Simulation summary

Q: What does r²SCAN+rVV10 give for monoclinic ordered ZrSe1.5S1.5 (Pm) (at 300 K)?
A: The lattice thermal conductivity is 8.0 W/(m K), the isotopically pure lattice thermal conductivity is 8.1 W/(m K), the lattice thermal conductivity in 100 nm grains is 4.6 W/(m K), the lattice thermal diffusivity is 4.8 mm²/s, the isochoric heat capacity is 1.65 MJ/(m³ K) and the heat capacity weighted anharmonic linewidth percent of frequency is 1.1.

Q: What does r²SCAN+rVV10 give for tetragonal Fe2Ba4S4I5 (I4/m) (at 300 K)?
A: The lattice thermal conductivity is 0.93 W/(m K), the isotopically pure lattice thermal conductivity is 0.93 W/(m K), the lattice thermal conductivity in 100 nm grains is 0.81 W/(m K), the lattice thermal diffusivity is 0.77 mm²/s, the isochoric heat capacity is 1.21 MJ/(m³ K) and the heat capacity weighted anharmonic linewidth percent of frequency is 2.2.

Q: What does r2SCAN give for tetragonal ordered BeTe0.5Se0.5 (P-4m2) (at 300 K)?
A: The lattice thermal conductivity (a) is 50 W/(m K), the lattice thermal conductivity (b) is 50 W/(m K) and the lattice thermal conductivity (c) is 38 W/(m K).

Q: What does r2SCAN give for Sr3Ga3Ge2SbO14 (P321) (at 600 K)?
A: The lattice thermal conductivity is 1.2 W/(m K), the isotopically pure lattice thermal conductivity is 1.2 W/(m K), the lattice thermal conductivity in 100 nm grains is 1.2 W/(m K), the lattice thermal diffusivity is 0.43 mm²/s, the isochoric heat capacity is 2.80 MJ/(m³ K) and the heat capacity weighted anharmonic linewidth percent of frequency is 6.6.

Q: What does r2SCAN give for defect chalcopyrite Ga2CdS4 (at 300 K)?
A: The lattice thermal conductivity is 7.3 W/(m K), the isotopically pure lattice thermal conductivity is 7.5 W/(m K), the lattice thermal conductivity in 100 nm grains is 3.3 W/(m K), the lattice thermal diffusivity is 4.5 mm²/s, the isochoric heat capacity is 1.63 MJ/(m³ K) and the heat capacity weighted anharmonic linewidth percent of frequency is 1.0.

Q: What does r²SCAN+U give for Na3Mn2SbO6 (C2/m) (at 300 K)?
A: The lattice thermal conductivity is 5.5 W/(m K), the isotopically pure lattice thermal conductivity is 5.5 W/(m K), the lattice thermal conductivity in 100 nm grains is 3.8 W/(m K), the lattice thermal diffusivity is 1.9 mm²/s, the isochoric heat capacity is 2.90 MJ/(m³ K) and the heat capacity weighted anharmonic linewidth percent of frequency is 2.6.

Task: estimate the r2SCAN result for monoclinic Y4N2SeS2 (C2/m) (at 600 K).
Answer: lattice thermal conductivity (a) 2.7 W/(m K), lattice thermal conductivity (b) 5.0 W/(m K) and lattice thermal conductivity (c) 3.0 W/(m K)

Q: What does r2SCAN give for monoclinic ordered Sc0.125Al0.875N (Cm) (at 600 K)?
A: The lattice thermal conductivity (a) is 40 W/(m K), the lattice thermal conductivity (b) is 43 W/(m K) and the lattice thermal conductivity (c) is 42 W/(m K).